tetragonal AgCuSn (I4/mmm) / PET-OMAD-S (machine-learned potential) / unit cell volume 212.7 Å³ / number of atoms in the cell 12 / volume per atom 17.73 Å³
cubic Ag2CaLa (Fm-3m) / PET-OMAD-S (machine-learned potential) / unit cell volume 413.3 Å³ / number of atoms in the cell 16
cubic Br4LiNa3 (P-43m) / PET-OMat-S (machine-learned potential) / unit cell volume 266.7 Å³ / number of formula units Z 1
orthorhombic Bi6Ca5Sn2 (Pbam) / r2SCAN+rVV10 / unit cell volume 836.9 Å³ / number of atoms in the cell 26